| Compound | Space group | Theory | Remark | Volume [Å³ per atom] |
|---|---|---|---|---|
| TiFe2Cd | P4/mmm, No. 123 | r2SCAN | doubtful | 15.1 |